| Crystal | Space group | Method | Conventional cell volume (4 atoms) [Å³] |
|---|---|---|---|
| cubic platinum | Fm-3m | r2SCAN | 61.35 |